First-principles data

According to r2SCAN, tetragonal WOs [P4/mmm] has a net magnetic moment of 0.00 μB/formula unit. According to PBEsol, monoclinic FeTeO3F [P21/c] (remark: not the ground state) has a net magnetic moment of 5.00 μB/formula unit. According to r²SCAN+rVV10, trigonal Li5H4 [P-3m1] has a net magnetic moment of 0.00 μB/formula unit. According to r2SCAN, monoclinic Sc4Pd3Si5 [Pm] has a net magnetic moment of 0.00 μB/formula unit. According to r2SCAN, tetragonal CaMnFeAs2 [I-4m2] has a net magnetic moment of 0.00 μB/formula unit. At the LAK level, pyrophanite (MnTiO3) [R-3] shows a net magnetic moment of 0.00 μB/formula unit. At the r2SCAN level, MnSc3Hf3N8 [R-3m] shows a net magnetic moment of 0.00 μB/formula unit. According to r2SCAN, RbPrZnSe3 [Cmcm] (remark: 4f moments left out) has a net magnetic moment of 0.00 μB/formula unit. According to r2SCAN, rhombohedral Pr3Pt2 [R-3] (remark: 4f moments left out) has a net magnetic moment of 0.00 μB/formula unit. At the r2SCAN level, hexagonal ZrZn2 [P6/mmm] shows a net magnetic moment of 0.00 μB/formula unit. At the r²SCAN+rVV10 level, orthorhombic PdCl2 [Cccm] shows a net magnetic moment of 0.00 μB/formula unit. At the r2SCAN level, rhombohedral Cs3P11 [R32] shows a net magnetic moment of 0.00 μB/formula unit. At the r2SCAN level, hexagonal LiAgGa [P-6m2] shows a net magnetic moment of 0.00 μB/formula unit. At the PBEsol+SOC level, monoclinic LiY2RuO6 [C2/m] (remark: another spin order may be lower) shows a net magnetic moment of 2.98 μB/formula unit. According to r²SCAN+U, tetragonal LiNiCoF6 [P42nm] has a net magnetic moment of 0.00 μB/formula unit. According to r2SCAN, monoclinic Hf2CoCu [P21/m] has a net magnetic moment of 0.00 μB/formula unit.